Computed values

With DFT-r2SCAN, we obtain for TmMn6GaGe5 (Cm) (remark: 4f moments left out) a maximum local magnetic moment of 3.26 μB, a saturation magnetisation μ_0M_s of 0.00 T, a spin polarization ratio at the Fermi energy (absolute value) of 0.0 % and an energy by which FM order is favored over the best competing order of -24 meV per magnetic atom.
Calculations on TlMo2F7 (Fm-3m) with DFT-HSE06 yield a maximum local magnetic moment of 1.74 μB, a saturation magnetisation μ_0M_s of 0.00 T and an energy by which FM order is favored over the best competing order of -124 meV per magnetic atom.